Mo2Ru2CoIrSi6 (Fmm2) by BEEF-vdW => cell volume (48 atoms) 740.6 Å³
RbCs4Br5 (R-3m) by HSEsol => cell volume (hexagonal axes) 1126 Å³, number of formula units Z 3, volume per atom 37.54 Å³